formula  space group  theory  formation energy [eV/atom]
monoclinic MgNb2Rh3Bi3  Cc, #9  r²SCAN  -0.40